First-principles data

r²SCAN+rVV10 gives hexagonal Si3N4(10-10) with a B1 ThSe(100) overlayer (remark: this method failed a lab check: work of separation) a work of separation of 2.39 J/m².